Task: estimate the r²SCAN+rVV10 result for TiWC2 (R-3m, No. 166).
Answer: cell volume (hexagonal axes) 121.7 Å³, number of formula units Z 3 and volume per atom 10.14 Å³

Q: What does PBEsol give for Pb3STe2 (C2/m, No. 12)?
A: The unit cell volume is 367.4 Å³ and the number of formula units Z is 2.

Q: What does r2SCAN give for La2PtPdP2 (Amm2, No. 38)?
A: The unit-cell volume is 253.8 Å³ and the number of atoms in the cell is 12.

Task: estimate the r2SCAN result for In2Ge (I-4m2, No. 119).
Answer: cell volume V (150 atoms) 3792 Å³

Q: What does PET-OMat-S (machine-learned potential) give for Ti6MnSb2 (P-62m, No. 189)?
A: The volume of the unit cell is 157.8 Å³ and the number of atoms in the cell is 9.

Q: What does r²SCAN+rVV10 give for Ba4SrCl10 (I4/m)?
A: The unit cell volume is 942.3 Å³, the number of formula units Z is 2 and the volume per atom is 31.41 Å³.

Task: estimate the HSE06 result for double perovskite Sc2MnNiO6 (remark: not the ground state).
Answer: unit cell volume 195.8 Å³ and number of formula units Z 2

Q: What does r2SCAN give for Li2BeNb4O8 (R-3m)?
A: The volume of the unit cell (hexagonal axes) is 894.6 Å³ and the number of atoms in the cell is 90.